[r²SCAN] Al2 Pd1 Pt8 in C2/m, No. 12: energy above hull = 40 meV/atom, cohesive energy = 5.66 eV/atom, states at Fermi level = 0.66 per eV per atom, unenhanced Sommerfeld coefficient = 17.2 mJ/(mol K²), density = 17.41 g/cm³, formation energy with spin-orbit coupling = -0.485 eV/atom
[PBEsol+DMFT] Rh2Co12NiPt in I4/mmm: electronic heat capacity coefficient γ = 199.2 mJ/(mol K²)
[r²SCAN] Pt7 Sc3 Si4 in C2/m, No. 12: energy above hull = 27 meV/atom, cohesive energy = 6.16 eV/atom, states at Fermi level = 0.41 per eV per atom, unenhanced Sommerfeld coefficient = 13.3 mJ/(mol K²), density = 12.04 g/cm³, formation energy with spin-orbit coupling = -1.103 eV/atom
[r²SCAN] F6 Fr2 Tc1 in P-3m1, No. 164: isochoric heat capacity (50 K) = 81.0 J/(mol K), isochoric heat capacity (100 K) = 126.9 J/(mol K), isochoric heat capacity (200 K) = 174.6 J/(mol K), isochoric heat capacity (298 K) = 196.2 J/(mol K), isochoric heat capacity (600 K) = 216.0 J/(mol K), isochoric heat capacity (1000 K) = 221.4 J/(mol K)
[r²SCAN] Pd6 Pt1 Zn2 in P42/mnm, No. 136: energy above hull = 18 meV/atom, cohesive energy = 4.01 eV/atom, states at Fermi level = 0.88 per eV per atom, unenhanced Sommerfeld coefficient = 18.63 mJ/(mol K²), density = 12.17 g/cm³, formation energy with spin-orbit coupling = -0.311 eV/atom
[r²SCAN] Ag1 Ti2 in I4/mmm, No. 139: energy above hull = 0.0 meV/atom, cohesive energy = 4.12 eV/atom, states at Fermi level = 0.54 per eV per atom, unenhanced Sommerfeld coefficient = 3.81 mJ/(mol K²), density = 6.60 g/cm³
[r²SCAN] calcium molybdate (CaMoO4) in I41/amd, No. 141: vibrational entropy (50 K) = 10.8 J/(mol K), vibrational entropy (100 K) = 39.0 J/(mol K), vibrational entropy (200 K) = 93.0 J/(mol K), vibrational entropy (298 K) = 135.0 J/(mol K), vibrational entropy (600 K) = 223.2 J/(mol K), vibrational entropy (1000 K) = 295.2 J/(mol K); vs observed: CaMoO4 (I41/a): standard entropy 29.3 cal/(mol K) (298 K)
[r²SCAN] Ga1 N3 Sc4 in P63/mmc, No. 194: energy above hull = 23 meV/atom, cohesive energy = 5.95 eV/atom, states at Fermi level = 0.23 per eV per atom, unenhanced Sommerfeld coefficient = 4.32 mJ/(mol K²), density = 4.47 g/cm³
[r²SCAN] Ir1 P2 Ru1 Sr1 in I-4m2, No. 119: energy above hull = 17 meV/atom, cohesive energy = 5.42 eV/atom, states at Fermi level = 0.30 per eV per atom, unenhanced Sommerfeld coefficient = 3.50 mJ/(mol K²), density = 7.87 g/cm³, formation energy with spin-orbit coupling = -1.013 eV/atom
[PBEsol+DMFT] Au1 Pd1 Si2 Sr1 in F222, No. 22: electronic heat capacity coefficient γ = 4.790 mJ/(mol K²)
[PET-OMAD-S (machine-learned potential)] IrGa2 in Fm-3m: lowest optical phonon at the zone centre (negative if imaginary) = 161.5 cm⁻¹, mean linear thermal expansion coefficient at 300 K = 5.928 10⁻⁶/K, mean Grüneisen parameter at 300 K = 1.043, heat capacity at constant pressure at 300 K = 72.30 J/(mol K), entropy at 298.15 K = 116.55 J/(mol K)
[PBEsol+DMFT] In1 Mg2 Rh3 in P-3m1, No. 164: electronic heat capacity coefficient γ = 6.390 mJ/(mol K²)